Simulation summary

With r2SCAN meta-GGA, we obtain for Zr3MnRh2 in P4/mmm, No. 123 a log moment slope with log volume of 1.36 and a hydrostatic bulk modulus of 132 GPa.

With r²SCAN+rVV10, we obtain for rhombohedral InBO3 (10-11) on an orthorhombic SrCaSn (100) substrate a work of separation of 1.80 J/m², a shortest distance across of 2.37 Å and an interface dipole of 1.57 eV.

Calculations on HfZrCoSi2 in C2/m, No. 12 with r2SCAN meta-GGA yield a resistivity times mean free path along worst axis of 62.6 ×10⁻¹⁶ Ω m².

With r2SCAN meta-GGA, we obtain for Ta4Fe4Si7 in I4/mmm, No. 139 an electrons per atom (filled shells, Ta 5d) of 4.2, a band centre from the Fermi level (filled shells, Ta 5d) of -3.04 eV, an electrons per atom (filled shells, Fe 3d) of 7.0, a band centre from the Fermi level (filled shells, Fe 3d) of -2.61 eV, an electrons per atom (filled shells, Si 3p) of 2.9 and a band centre from the Fermi level (filled shells, Si 3p) of -4.66 eV.

With r2SCAN meta-GGA, we obtain for SrInGa in C2/m, No. 12 an elastic constant (C11) of 82.5 GPa, an elastic constant (C12) of 21.4 GPa, an elastic constant (C13) of 18.3 GPa, an elastic constant (C22) of 78.4 GPa, an elastic constant (C23) of 32.6 GPa and an elastic constant (C33) of 81.7 GPa.

Calculations on AgBr3 in R-3m, No. 166 with r²SCAN+rVV10 yield an energy above hull of 42 meV/atom, a cohesive energy of 2.09 eV/atom and a density of 4.79 g/cm³.

With r2SCAN meta-GGA, we obtain for MgZnAl in Pnma, No. 62 (remark: metallic, and in good metals electrons carry most of the heat) a bulk over shear modulus of 1.97, a longitudinal sound speed of 5.58 km/s, a transverse sound speed of 3.07 km/s, a mean sound speed of 3.42 km/s, a Debye temperature of 392 K and a minimum lattice thermal conductivity of 0.96 W/(m K).

Calculations on interstitial P in ordered Cd0.5Zn0.5GeP2 in I-4, No. 82 with the study of a defect (r²SCAN, against HSE06's band edges) yield a defect's formation energy in mid-gap, under the growth that favours it of 2.80 eV and an interstitial's formation energy in mid-gap, from its element of 2.77 eV.

Calculations on Cu9Sc5Se12 in P2, No. 3 with r²SCAN+rVV10 yield a bulk modulus of 73 GPa.

With r²SCAN+rVV10, we obtain for cubic YPd3 (110) on a B2 YAg (110) substrate a work of separation of 3.50 J/m², a shortest distance across of 2.66 Å and a contact potential of 1.07 eV.

With r²SCAN+rVV10, we obtain for Au4Sn2Bi3 in C2/m a resistivity times mean free path along worst axis of 11.6 ×10⁻¹⁶ Ω m².

Calculations on SrCuUS4 in P21/m, No. 11 with r2SCAN meta-GGA yield an energy above hull of 34 meV/atom, a cohesive energy of 4.84 eV/atom, a density of 5.69 g/cm³ and a formation energy with spin-orbit coupling of -1.558 eV/atom.

With r²SCAN+rVV10, we obtain for the (10-14) facet of KAcS2 in R-3m, No. 166 a surface ionization energy of 4.82 eV.

Calculations on NdMg3 in Fm-3m, No. 225 with r2SCAN meta-GGA yield a mean Bader charge (Nd) of 0.51 e and a mean Bader charge (Mg) of -0.17 e.

With r²SCAN+rVV10, we obtain for SrNiSb in P-6m2 a width of hyperbolic range of 0.34 eV and a mean interband ε2 from 800 to 2500 nm of 13.

With r2SCAN meta-GGA, we obtain for Ti4Pd3Al2 in C2/m, No. 12 an elastic constant (C44) of 78.6 GPa, an elastic constant (C55) of 59.7 GPa, an elastic constant (C66) of 79.8 GPa, an elastic constant (C15) of 27.5 GPa, an elastic constant (C25) of 6.5 GPa and an elastic constant (C35) of -49.4 GPa.